DFT-r2SCAN gives TiWCo<sub>6</sub> in Cmmm a unit cell volume of 728.3 Å³ and a number of formula units Z of 8. GFN1-xTB (tight binding) predicts that InAlP2 in P3m1 has a unit cell volume (4 atoms) of 95.25 Å³. r²SCAN+rVV10 predicts that Sc2AsSe in P63/mmc has a unit cell volume of 163.3 Å³ and a number of atoms in the cell of 8. PET-MAD-S 1.6 (machine-learned potential) predicts that Al<sub>2</sub>P in C2/m (remark: doubtful: it relaxed to a cell whose proportions differ from the given one's by over 8%) has a unit cell volume (12 atoms) of 202.9 Å³.